Computed values

B1 SrO, helium in an interstitial position | r2SCAN meta-GGA | difference in total cell magnetic moment (with minus without one interstitial He atom): 0.00 μB